{"compound": "Pd1 Y1 Zn4", "space_group": "F-43m", "method": "DFT (r2SCAN)", "formation energy relative to the convex hull [meV per atom]": 92, "cohesive energy [eV per atom]": 2.77, "N(EF) [per eV per atom]": 0.65, "unrenormalized Sommerfeld coefficient γ0 [mJ/(mol K²)]": 9.18, "theoretical density [g/cm³]": 7.83}
{"compound": "Ru1 V3", "space_group": "Fm-3m", "method": "DFT (r2SCAN)", "formation energy relative to the convex hull [meV per atom]": 18, "cohesive energy [eV per atom]": 5.40, "N(EF) [per eV per atom]": 0.51, "unrenormalized Sommerfeld coefficient γ0 [mJ/(mol K²)]": 4.84, "theoretical density [g/cm³]": 8.03}
{"compound": "RuSnSb6", "space_group": "C2/m", "method": "r²SCAN+rVV10", "formation energy relative to the convex hull [meV per atom]": 96, "cohesive energy [eV per atom]": 3.39, "N(EF) [per eV per atom]": 0.30, "unrenormalized Sommerfeld coefficient γ0 [mJ/(mol K²)]": 5.68, "theoretical density [g/cm³]": 6.89, "E_form (SOC) [eV per atom]": -0.018}
{"compound": "Cu14 Ir1 Ni1", "space_group": "Amm2", "method": "DFT (r2SCAN)", "formation energy relative to the convex hull [meV per atom]": 33, "cohesive energy [eV per atom]": 4.11, "N(EF) [per eV per atom]": 0.47, "unrenormalized Sommerfeld coefficient γ0 [mJ/(mol K²)]": 17.8, "theoretical density [g/cm³]": 10.2, "E_form (SOC) [eV per atom]": 0.028}
{"compound": "Co6 Ga6 Mg1", "space_group": "Immm", "method": "DFT (r2SCAN)", "formation energy relative to the convex hull [meV per atom]": 29, "cohesive energy [eV per atom]": 3.79, "N(EF) [per eV per atom]": 0.43, "unrenormalized Sommerfeld coefficient γ0 [mJ/(mol K²)]": 13.3, "theoretical density [g/cm³]": 7.61}
{"compound": "Ag14 Ge1 Mg1", "space_group": "Amm2", "method": "DFT (r2SCAN)", "formation energy relative to the convex hull [meV per atom]": 35, "cohesive energy [eV per atom]": 2.86, "N(EF) [per eV per atom]": 0.28, "unrenormalized Sommerfeld coefficient γ0 [mJ/(mol K²)]": 10.7, "theoretical density [g/cm³]": 9.60}
{"compound": "B3 Co1 Mo1", "space_group": "Cmcm", "method": "DFT (r2SCAN)", "formation energy relative to the convex hull [meV per atom]": 71, "cohesive energy [eV per atom]": 6.10, "N(EF) [per eV per atom]": 0.33, "unrenormalized Sommerfeld coefficient γ0 [mJ/(mol K²)]": 3.90, "theoretical density [g/cm³]": 7.49}
{"compound": "Ca4 Pt4 Si3", "space_group": "C2/c", "method": "DFT (r2SCAN)", "formation energy relative to the convex hull [meV per atom]": 0.0, "cohesive energy [eV per atom]": 5.19, "N(EF) [per eV per atom]": 0.25, "unrenormalized Sommerfeld coefficient γ0 [mJ/(mol K²)]": 6.5, "theoretical density [g/cm³]": 7.83, "E_form (SOC) [eV per atom]": -1.075}
{"compound": "In3 S4", "space_group": "Fd-3m", "method": "DFT (r2SCAN)", "formation energy relative to the convex hull [meV per atom]": 74, "cohesive energy [eV per atom]": 3.39, "N(EF) [per eV per atom]": 0.32, "unrenormalized Sommerfeld coefficient γ0 [mJ/(mol K²)]": 5.25, "theoretical density [g/cm³]": 4.66}
{"compound": "La2PtSi2", "space_group": "C2/m", "method": "DFT (r2SCAN)", "formation energy relative to the convex hull [meV per atom]": 70, "cohesive energy [eV per atom]": 5.59, "N(EF) [per eV per atom]": 0.59, "unrenormalized Sommerfeld coefficient γ0 [mJ/(mol K²)]": 6.95, "theoretical density [g/cm³]": 7.55, "E_form (SOC) [eV per atom]": -1.009}
{"compound": "O12 Pa1 Te3 Tl2", "space_group": "R-3m", "method": "DFT (r2SCAN)", "formation energy relative to the convex hull [meV per atom]": 24, "cohesive energy [eV per atom]": 4.40, "N(EF) [per eV per atom]": 0.09, "unrenormalized Sommerfeld coefficient γ0 [mJ/(mol K²)]": 3.8, "theoretical density [g/cm³]": 6.77, "E_form (SOC) [eV per atom]": -1.516}
{"compound": "Cr1 Fe1 Ir2", "space_group": "Pmmm", "method": "DFT (r2SCAN)", "formation energy relative to the convex hull [meV per atom]": 0.0, "cohesive energy [eV per atom]": 5.83, "N(EF) [per eV per atom]": 0.47, "unrenormalized Sommerfeld coefficient γ0 [mJ/(mol K²)]": 4.40, "theoretical density [g/cm³]": 15.3, "E_form (SOC) [eV per atom]": -0.237}
{"compound": "Hf5 Pd1 Sn3", "space_group": "P63/mcm", "method": "DFT (r2SCAN)", "formation energy relative to the convex hull [meV per atom]": 42, "cohesive energy [eV per atom]": 5.56, "N(EF) [per eV per atom]": 0.63, "unrenormalized Sommerfeld coefficient γ0 [mJ/(mol K²)]": 13.41, "theoretical density [g/cm³]": 12.03, "E_form (SOC) [eV per atom]": -0.485}
{"compound": "Ag1 F5 K1", "space_group": "C2/m", "method": "DFT (r2SCAN)", "formation energy relative to the convex hull [meV per atom]": 4, "cohesive energy [eV per atom]": 2.84, "N(EF) [per eV per atom]": 0.07, "unrenormalized Sommerfeld coefficient γ0 [mJ/(mol K²)]": 1.19, "theoretical density [g/cm³]": 3.90}
{"compound": "Pt1 Si2 Sr2", "space_group": "C2/m", "method": "DFT (r2SCAN)", "formation energy relative to the convex hull [meV per atom]": 132, "cohesive energy [eV per atom]": 4.47, "N(EF) [per eV per atom]": 0.48, "unrenormalized Sommerfeld coefficient γ0 [mJ/(mol K²)]": 5.60, "theoretical density [g/cm³]": 5.81, "E_form (SOC) [eV per atom]": -0.739}
{"compound": "P1 Te2 Zr6", "space_group": "P-62m", "method": "DFT (r2SCAN)", "formation energy relative to the convex hull [meV per atom]": 59, "cohesive energy [eV per atom]": 5.52, "N(EF) [per eV per atom]": 1.10, "unrenormalized Sommerfeld coefficient γ0 [mJ/(mol K²)]": 23.31, "theoretical density [g/cm³]": 7.26, "E_form (SOC) [eV per atom]": -0.842}
{"compound": "Co4 In1 Mn1", "space_group": "F-43m", "method": "DFT (r2SCAN)", "formation energy relative to the convex hull [meV per atom]": 77, "cohesive energy [eV per atom]": 4.09, "N(EF) [per eV per atom]": 0.88, "unrenormalized Sommerfeld coefficient γ0 [mJ/(mol K²)]": 12.42, "theoretical density [g/cm³]": 8.64}
{"compound": "In1 La4 N1 Sn1", "space_group": "Cmcm", "method": "DFT (r2SCAN)", "formation energy relative to the convex hull [meV per atom]": 65, "cohesive energy [eV per atom]": 4.69, "N(EF) [per eV per atom]": 0.47, "unrenormalized Sommerfeld coefficient γ0 [mJ/(mol K²)]": 7.77, "theoretical density [g/cm³]": 6.22, "E_form (SOC) [eV per atom]": -0.957}
{"compound": "Cu4 Mg1 Ti1 Zn2", "space_group": "P4/mmm", "method": "DFT (r2SCAN)", "formation energy relative to the convex hull [meV per atom]": 55, "cohesive energy [eV per atom]": 3.24, "N(EF) [per eV per atom]": 0.42, "unrenormalized Sommerfeld coefficient γ0 [mJ/(mol K²)]": 7.84, "theoretical density [g/cm³]": 7.10}
{"compound": "At1 Au4 Cs7", "space_group": "Cm", "method": "DFT (r2SCAN)", "formation energy relative to the convex hull [meV per atom]": 55, "N(EF) [per eV per atom]": 0.72, "unrenormalized Sommerfeld coefficient γ0 [mJ/(mol K²)]": 20.4, "theoretical density [g/cm³]": 4.91, "E_form (SOC) [eV per atom]": -0.411}
{"compound": "Co3 Fe1 N4", "space_group": "I-42m", "method": "DFT (r2SCAN)", "formation energy relative to the convex hull [meV per atom]": 129, "cohesive energy [eV per atom]": 4.68, "N(EF) [per eV per atom]": 0.48, "unrenormalized Sommerfeld coefficient γ0 [mJ/(mol K²)]": 9.04, "theoretical density [g/cm³]": 6.29}
{"compound": "Br6 Mg1 Sb1", "space_group": "R-3m", "method": "r²SCAN+rVV10", "formation energy relative to the convex hull [meV per atom]": 112, "cohesive energy [eV per atom]": 2.55, "N(EF) [per eV per atom]": 0.42, "unrenormalized Sommerfeld coefficient γ0 [mJ/(mol K²)]": 8.00, "theoretical density [g/cm³]": 3.31, "E_form (SOC) [eV per atom]": -0.856}
{"compound": "Ga7 Zn3", "space_group": "C2/m", "method": "DFT (r2SCAN)", "formation energy relative to the convex hull [meV per atom]": 125, "cohesive energy [eV per atom]": 2.30, "N(EF) [per eV per atom]": 0.34, "unrenormalized Sommerfeld coefficient γ0 [mJ/(mol K²)]": 8.1, "theoretical density [g/cm³]": 6.59}
{"compound": "CuNi2IrO6", "space_group": "R3", "method": "r²SCAN+U", "formation energy relative to the convex hull [meV per atom]": 64, "N(EF) [per eV per atom]": 0.17, "unrenormalized Sommerfeld coefficient γ0 [mJ/(mol K²)]": 4.1, "theoretical density [g/cm³]": 7.78, "E_form (SOC) [eV per atom]": -0.969}
{"compound": "Ir1 Pt1 Rh2", "space_group": "P4/mmm", "method": "DFT (r2SCAN)", "formation energy relative to the convex hull [meV per atom]": 0.0, "cohesive energy [eV per atom]": 5.97, "N(EF) [per eV per atom]": 1.02, "unrenormalized Sommerfeld coefficient γ0 [mJ/(mol K²)]": 9.60, "theoretical density [g/cm³]": 17.31, "E_form (SOC) [eV per atom]": -0.057}
{"compound": "Ca1 Cr2 O8 Sc1", "space_group": "I-4m2", "method": "r²SCAN+U", "formation energy relative to the convex hull [meV per atom]": 75, "N(EF) [per eV per atom]": 0.15, "unrenormalized Sommerfeld coefficient γ0 [mJ/(mol K²)]": 4.1, "theoretical density [g/cm³]": 3.54}
{"compound": "Au2 In2 Ni1 Pd1 Zr2", "space_group": "P-4m2", "method": "DFT (r2SCAN)", "formation energy relative to the convex hull [meV per atom]": 74, "cohesive energy [eV per atom]": 4.50, "N(EF) [per eV per atom]": 0.44, "unrenormalized Sommerfeld coefficient γ0 [mJ/(mol K²)]": 8.32, "theoretical density [g/cm³]": 11.16, "E_form (SOC) [eV per atom]": -0.547}
{"compound": "Au6 Cr1 Ga1", "space_group": "Fmmm", "method": "DFT (r2SCAN)", "formation energy relative to the convex hull [meV per atom]": 49, "cohesive energy [eV per atom]": 3.42, "N(EF) [per eV per atom]": 0.34, "unrenormalized Sommerfeld coefficient γ0 [mJ/(mol K²)]": 6.48, "theoretical density [g/cm³]": 15.9, "E_form (SOC) [eV per atom]": -0.065}
{"compound": "Ce1 Co1 H1 P1", "space_group": "P4/nmm", "method": "DFT (r2SCAN)", "formation energy relative to the convex hull [meV per atom]": 0.0, "cohesive energy [eV per atom]": 4.59, "N(EF) [per eV per atom]": 0.84, "unrenormalized Sommerfeld coefficient γ0 [mJ/(mol K²)]": 7.88, "theoretical density [g/cm³]": 6.71}
{"compound": "CaPd2Zn5", "space_group": "Immm", "method": "DFT (r2SCAN)", "formation energy relative to the convex hull [meV per atom]": 100, "cohesive energy [eV per atom]": 2.59, "N(EF) [per eV per atom]": 0.36, "unrenormalized Sommerfeld coefficient γ0 [mJ/(mol K²)]": 6.72, "theoretical density [g/cm³]": 6.89}
{"compound": "B2 Ga1 Ni7", "space_group": "I4/mmm", "method": "DFT (r2SCAN)", "formation energy relative to the convex hull [meV per atom]": 62, "cohesive energy [eV per atom]": 5.03, "N(EF) [per eV per atom]": 0.56, "unrenormalized Sommerfeld coefficient γ0 [mJ/(mol K²)]": 13.2, "theoretical density [g/cm³]": 8.35}
{"compound": "Au7 Ca1 In2 Si2", "space_group": "C2/m", "method": "DFT (r2SCAN)", "formation energy relative to the convex hull [meV per atom]": 95, "cohesive energy [eV per atom]": 3.59, "N(EF) [per eV per atom]": 0.35, "unrenormalized Sommerfeld coefficient γ0 [mJ/(mol K²)]": 10.0, "theoretical density [g/cm³]": 11.09, "E_form (SOC) [eV per atom]": -0.247}